1. Sc3ZrRu2 [P4/mmm]: DFT (r2SCAN) field gradient Vzz (Zr) -1.16 ×10²¹ V/m², field gradient's asymmetry (Zr) 0.00, quadrupole coupling size (Zr) 4.92 MHz, highest NQR line (Zr) 1.48 MHz, field gradient Vzz (Ru) 2.72 ×10²¹ V/m², field gradient's asymmetry (Ru) 0.00
2. Tl2GeI2Cl2 [I4/mmm]: r2SCAN+rVV10 field gradient Vzz (Tl) -2.24 ×10²¹ V/m², field gradient's asymmetry (Tl) 0.00, field gradient Vzz (Ge) -2.61 ×10²¹ V/m², field gradient's asymmetry (Ge) 0.00, quadrupole coupling size (Ge) 12.4 MHz, highest NQR line (Ge) 2.06 MHz
3. Sc3PdPt2Ga3 [P-62m]: DFT (r2SCAN) field gradient Vzz (Sc) 2.45 ×10²¹ V/m², field gradient's asymmetry (Sc) 0.11, quadrupole coupling size (Sc) 13.0 MHz, highest NQR line (Sc) 2.79 MHz, field gradient Vzz (Pd) 5.92 ×10²¹ V/m², field gradient's asymmetry (Pd) 0.00
4. NpHICl [R3m]: r2SCAN+rVV10 field gradient Vzz (H) -0.44 ×10²¹ V/m², field gradient's asymmetry (H) 0.04, quadrupole coupling size (H) 0.030 MHz, highest NQR line (H) 0.023 MHz, field gradient Vzz (I) 8.64 ×10²¹ V/m², field gradient's asymmetry (I) 0.02
5. La2Sc2CSb2 [I4/mmm]: DFT (r2SCAN) field gradient Vzz (La) -8.00 ×10²¹ V/m², field gradient's asymmetry (La) 0.00, quadrupole coupling size (La) 39.9 MHz, highest NQR line (La) 8.54 MHz, field gradient Vzz (Sc) -10.3 ×10²¹ V/m², field gradient's asymmetry (Sc) 0.10
6. Tl2GeCl4 [I4/mmm]: r2SCAN+rVV10 field gradient Vzz (Tl) -10.4 ×10²¹ V/m², field gradient's asymmetry (Tl) 0.00, field gradient Vzz (Ge) 0.73 ×10²¹ V/m², field gradient's asymmetry (Ge) 0.00, quadrupole coupling size (Ge) 3.44 MHz, highest NQR line (Ge) 0.573 MHz
7. Cd2SiAs4 [Pnma]: DFT (r2SCAN) field gradient Vzz (Cd) 10.7 ×10²¹ V/m², field gradient's asymmetry (Cd) 0.19, field gradient Vzz (Si) -0.60 ×10²¹ V/m², field gradient's asymmetry (Si) 0.43
8. Hf5Co2In4 [Pbam]: DFT (r2SCAN) field gradient Vzz (Co) 4.89 ×10²¹ V/m², field gradient's asymmetry (Co) 0.32, quadrupole coupling size (Co) 49.7 MHz, highest NQR line (Co) 10.5 MHz
9. Sr3Pd2Pt2Ga4 [P-3m1]: DFT (r2SCAN) field gradient Vzz (Pd) 3.91 ×10²¹ V/m², field gradient's asymmetry (Pd) 0.00, quadrupole coupling size (Pd) 62.5 MHz, highest NQR line (Pd) 18.7 MHz
10. Ag2S [Cmcm]: DFT (r2SCAN) field gradient Vzz (S) -1.47 ×10²¹ V/m², field gradient's asymmetry (S) 0.20, quadrupole coupling size (S) 2.46 MHz, highest NQR line (S) 1.24 MHz
11. Y2MnO2Se2 [P-4m2]: DFT (r2SCAN) field gradient Vzz (Se) 8.32 ×10²¹ V/m², field gradient's asymmetry (Se) 0.71
12. Pr2GeO4(CN2) [P-1]: DFT (r2SCAN) field gradient Vzz (Ge) -7.86 ×10²¹ V/m², field gradient's asymmetry (Ge) 0.49, quadrupole coupling size (Ge) 37.3 MHz, highest NQR line (Ge) 6.09 MHz, field gradient Vzz (C) -4.16 ×10²¹ V/m², field gradient's asymmetry (C) 0.09
13. Ba2CaPd4Bi3 [P-4m2]: r2SCAN+rVV10 field gradient Vzz (Ba) 3.51 ×10²¹ V/m², field gradient's asymmetry (Ba) 0.87, quadrupole coupling size (Ba) 20.0 MHz, highest NQR line (Ba) 11.2 MHz, field gradient Vzz (Ca) 3.42 ×10²¹ V/m², field gradient's asymmetry (Ca) 0.00
14. YMg2Pd [Cmcm]: DFT (r2SCAN) field gradient Vzz (Y) 5.69 ×10²¹ V/m², field gradient's asymmetry (Y) 0.18, field gradient Vzz (Mg) -0.86 ×10²¹ V/m², field gradient's asymmetry (Mg) 0.46, quadrupole coupling size (Mg) 4.16 MHz, highest NQR line (Mg) 1.20 MHz
15. Ta4NiSi [P4/mcc]: DFT (r2SCAN) field gradient Vzz (Ta) 9.86 ×10²¹ V/m², field gradient's asymmetry (Ta) 0.33, quadrupole coupling size (Ta) 756 MHz, highest NQR line (Ta) 160 MHz, field gradient Vzz (Ni) 5.06 ×10²¹ V/m², field gradient's asymmetry (Ni) 0.00
16. Cs6I3Br2F [C2/m]: r2SCAN+rVV10 field gradient Vzz (Br) -2.14 ×10²¹ V/m², field gradient's asymmetry (Br) 0.06, quadrupole coupling size (Br) 16.0 MHz, highest NQR line (Br) 8.00 MHz, field gradient Vzz (F) 0.39 ×10²¹ V/m², field gradient's asymmetry (F) 0.21
17. PdPtBi2 [P-3m1]: DFT (r2SCAN) field gradient Vzz (Pd) -6.86 ×10²¹ V/m², field gradient's asymmetry (Pd) 0.00, quadrupole coupling size (Pd) 109 MHz, highest NQR line (Pd) 32.8 MHz, field gradient Vzz (Bi) 3.58 ×10²¹ V/m², field gradient's asymmetry (Bi) 0.00
18. BaLu2F8 [C2/m]: DFT (r2SCAN) field gradient Vzz (Ba) 3.06 ×10²¹ V/m², field gradient's asymmetry (Ba) 0.42, quadrupole coupling size (Ba) 17.5 MHz, highest NQR line (Ba) 8.99 MHz, field gradient Vzz (Lu) 8.34 ×10²¹ V/m², field gradient's asymmetry (Lu) 0.00
19. PdPt10In6 [C2/m]: DFT (r2SCAN) field gradient Vzz (Pd) 9.77 ×10²¹ V/m², quadrupole coupling size (Pd) 156 MHz, highest NQR line (Pd) 46.6 MHz
20. Ca5Cu2Zn [I4/mcm]: DFT (r2SCAN) field gradient Vzz (Cu) -2.38 ×10²¹ V/m², field gradient's asymmetry (Cu) 0.30, quadrupole coupling size (Cu) 12.7 MHz, highest NQR line (Cu) 6.43 MHz, field gradient Vzz (Zn) -1.23 ×10²¹ V/m², field gradient's asymmetry (Zn) 0.00
21. Ag2Mg3F8 [C2/m]: DFT (r2SCAN) field gradient Vzz (Ag) -3.74 ×10²¹ V/m², field gradient's asymmetry (Ag) 0.43
22. C12H13Cl3O [P21]: r2SCAN+rVV10 field gradient Vzz (O) -17.8 ×10²¹ V/m², field gradient's asymmetry (O) 0.30, quadrupole coupling size (O) 11.0 MHz, highest NQR line (O) 3.25 MHz
23. La4As3Se [P2/c]: r2SCAN+rVV10 field gradient Vzz (Se) 0.60 ×10²¹ V/m², field gradient's asymmetry (Se) 0.51
24. YAgF4 [Cmmm]: DFT (r2SCAN) field gradient Vzz (Ag) 4.26 ×10²¹ V/m², field gradient's asymmetry (Ag) 0.40, field gradient Vzz (Y) 13.5 ×10²¹ V/m², field gradient's asymmetry (Y) 0.36
25. Ag2Ta4O11 [R-3c]: DFT (r2SCAN) field gradient Vzz (Ag) 2.12 ×10²¹ V/m², field gradient's asymmetry (Ag) 0.00
26. K2Sr3I8 [C2/m]: r2SCAN+rVV10 field gradient Vzz (K) -0.70 ×10²¹ V/m², field gradient's asymmetry (K) 0.41, quadrupole coupling size (K) 1.03 MHz, highest NQR line (K) 0.527 MHz
27. BaPdPt [Imma]: DFT (r2SCAN) field gradient Vzz (Ba) 1.36 ×10²¹ V/m², field gradient's asymmetry (Ba) 0.89, quadrupole coupling size (Ba) 7.75 MHz, highest NQR line (Ba) 4.36 MHz, field gradient Vzz (Pd) -14.3 ×10²¹ V/m², field gradient's asymmetry (Pd) 0.01
28. NaAg2SnF8 [P2/m]: r2SCAN+rVV10 field gradient Vzz (Sn) 8.35 ×10²¹ V/m², field gradient's asymmetry (Sn) 0.67
29. ScRhSn2 [Cmcm]: DFT (r2SCAN) field gradient Vzz (Sc) -1.62 ×10²¹ V/m², field gradient's asymmetry (Sc) 0.80, quadrupole coupling size (Sc) 8.63 MHz, highest NQR line (Sc) 1.72 MHz, field gradient Vzz (Rh) 3.38 ×10²¹ V/m², field gradient's asymmetry (Rh) 0.93
30. C10H21Cl2N3OPt [P-1]: r2SCAN+rVV10 field gradient Vzz (O) -14.0 ×10²¹ V/m², field gradient's asymmetry (O) 0.35, quadrupole coupling size (O) 8.66 MHz, highest NQR line (O) 2.54 MHz
31. MgAg3In [P21/c]: DFT (r2SCAN) field gradient Vzz (Mg) -0.60 ×10²¹ V/m², field gradient's asymmetry (Mg) 0.45, quadrupole coupling size (Mg) 2.91 MHz, highest NQR line (Mg) 0.841 MHz, field gradient Vzz (In) 5.82 ×10²¹ V/m², field gradient's asymmetry (In) 0.87
32. ThP2S6 [P42/m]: r2SCAN+rVV10 field gradient Vzz (Th) 14.7 ×10²¹ V/m², field gradient's asymmetry (Th) 0.00, quadrupole coupling size (Th) 1104 MHz, highest NQR line (Th) 331 MHz, field gradient Vzz (P) 1.53 ×10²¹ V/m², field gradient's asymmetry (P) 0.09